Simulation summary

SrGa2Te4 in I422, element: Sr by r2SCAN, harmonic → frequency of the lowest-lying optic mode at the Brillouin-zone centre calculated with r2SCAN (negative when imaginary) 42 cm-1, r2SCAN maximum zone-center phonon frequency without the nonanalytic correction 234 cm-1, DFT (r2SCAN) frequency of the lowest-lying period-doubling lattice mode (imaginary taken as negative) 33 cm-1, highest frequency in the r²SCAN phonon dispersion 237 cm-1, average phonon frequency (r2SCAN) 113 cm-1, edge wavenumber ratio ν_high/ν_low for the first gap in the r2SCAN lattice vibration spectrum (1 in the absence of a gap) 1.19